Computed values

chalcopyrite CuGaSe2, Ga_Se; HSE06 (remark: further charges may be stable); transition level above valence band (0/-1): 1.14 eV; transition level below conduction band (0/-1): 0.28 eV
Sr3NbN3 (space group P63/m); HSE06; calculated band gap: 1.43 eV
GaAl2As3 (space group Cmc21); LDA; volume: 22.4 Å³ per atom
Hf2Zr3S7Se3 (space group Cm); SevenNet-0+D3(BJ) (machine-learned potential); formation energy: -1.55 eV per atom
RbTmO2 (space group R-3m), 600 K; r²SCAN; lattice thermal conductivity: 4.0 W/(m K); isotopically pure lattice thermal conductivity: 4.1 W/(m K); lattice thermal conductivity in 100 nm grains: 3.4 W/(m K); lattice thermal diffusivity: 1.7 mm²/s; isochoric heat capacity: 2.44 MJ/(m³ K); heat capacity weighted anharmonic linewidth percent of frequency: 4.1
CaPbO3 (space group Pnma), (001) surface, 11.3 Å film; HISS (remark: doubtful: it includes the strain energy of another functional's geometry); surface energy: 1.10 J/m²
Tm2Ni3B6 (space group Cmmm); r²SCAN; permittivity at 633 nm (ε1): -5.1; permittivity at 633 nm (ε2): 20
A15 Nb3Bi, Pb_Bi, 1 out of 8; r²SCAN; lattice constant a: 5.352 Å; mean distance from the doped site to its 12 nearest neighbours: 2.994 Å; change in volume per atom: 0.023 %
LiCaUF8 (space group I-4); r2SCAN+U and HSE06; highest polar longitudinal frequency: 560 cm-1
Li2BaCoO4 (space group I-42m); r2SCAN+U; Curie temperature: 85 K; mean field temperature: 110 K; Curie Weiss temperature: 110 K; magnon bandwidth: 23 meV; spin wave stiffness: 49 meV Å²; exchange stiffness: 0.95 pJ/m
Tb4Ir7Ge6 (space group Im-3m); r²SCAN; nearest neighbours (Ir–Ge): 2.58 Å; nearest neighbours (Tb–Ir): 2.96 Å
SrLaTa2O3N3 (space group P1); HSE06; calculated least direct gap: 2.00 eV; calculated band gap with spin-orbit coupling: 1.94 eV
Cu2O3 (space group Fdd2), (310) surface; r²SCAN; surface energy: 0.96 J/m²
HgCdS2 (space group Pna21); r2SCAN+rVV10; magnetic moment: 0.00 μB per atom
Ba2As2S5 (space group Pca21); r2SCAN+rVV10; energy above hull: 0.0 meV/atom; cohesive energy: 4.19 eV/atom; density: 4.08 g/cm³
Ca2RhNiZn (space group Imm2), at a pressure of 6 GPa; PBEsol (remark: without LO-TO splitting); highest zone-center phonon: 251 cm⁻¹